Computed values

Ba₈In₈O₁₉ (No. 8) / DFT-r2SCAN / bulk over shear modulus 2.31 / longitudinal sound speed 4.89 km/s / transverse sound speed 2.56 km/s / mean sound speed 2.87 km/s / Debye temperature 329 K / minimum lattice thermal conductivity 0.83 W/(m K)
WGe₂ (tungsten digermanide), (101) film, about 12 Å thick, with Al for the outermost Ge / DFT-HSE06 / density of states within about 0.2 eV of the Fermi level 0.414 states/eV per atom
Zr₂Ni₂Pd₂InAl (No. 115) / DFT-r2SCAN / unscreened plasma energy of free electrons 4.15 eV / lowest plasmon 14.13 eV / sunlight absorbed by an opaque piece 47 % / daylight through a 10 nm film 30 % / width of hyperbolic range 0.00 eV / mean interband ε2 from 800 to 2500 nm 30
BaCaMgTe3 (Cmcm) / r2SCAN+rVV10 / gap slope with pressure -78.8 meV/GPa / calculated gap slope with log volume 2.30 eV / calculated least direct gap slope with log volume 1.89 eV / hydrostatic bulk modulus 29.2 GPa
NaLuO₂ (No. 194) / DFT-PBEsol / static permittivity 14.9
SrTa₂V₂O₁₁ (No. 8), holes / r2SCAN + spin-orbit coupling / Seebeck coefficient at 600 K (doping 1e+18 per cm³) 770 μV/K / Seebeck coefficient at 600 K (doping 1e+19 per cm³) 572 μV/K / Seebeck coefficient at 600 K (doping 1e+20 per cm³) 375 μV/K / Seebeck coefficient at 600 K (doping 1e+21 per cm³) 190 μV/K
SnGe₂As₃ (No. 12) / r2SCAN+rVV10 / mean phonon frequency (Sn) 137 cm-1 / mean phonon frequency (Ge) 183 cm-1 / mean phonon frequency (As) 161 cm-1
Fe₇Co₄Ga (122) (No. 2) / DFT-r2SCAN / surface energy 2.43 J/m2
Pb₃MgPtTe₅ (No. 160) / PET-OMat-S (machine-learned potential) / lowest optical phonon at the zone centre (negative if imaginary) 28.64 cm⁻¹
SrZnIn (C2/m) / PET-OMAD-S (machine-learned potential) / volume 25.6 Å³/atom
Ba2Rh5Sn4 (Fmmm) / DFT-r2SCAN (remark: metallic, and in good metals electrons carry most of the heat) / bulk over shear modulus 2.23 / longitudinal sound speed 4.17 km/s / transverse sound speed 2.21 km/s / mean sound speed 2.47 km/s / Debye temperature 258 K / minimum lattice thermal conductivity 0.59 W/(m K)
Li₄FeO(PO₄)₂ (No. 12) / r2SCAN+U / spin polarisation of current 100 %